Calculations on PbHgS2 (space group C2/m) with DFT (LDA) yield a volume of the unit cell of 177.0 Å³ and a number of atoms in the cell of 8.
Calculations on monoclinic TiTaC (space group C2/m, monoclinic) with DFT-r2SCAN yield a conventional cell volume of 160.6 Å³ and a number of atoms in the cell of 12.
With DFT-PBEsol, we obtain for monoclinic LiO₈ (space group C2, monoclinic) a unit cell volume of 184.9 Å³ and a number of atoms in the cell of 18.
Calculations on Ba4Zr3PbO12 (space group Im-3m) with DFT (LDA) yield a unit cell volume (Z = 2) of 584.0 Å³.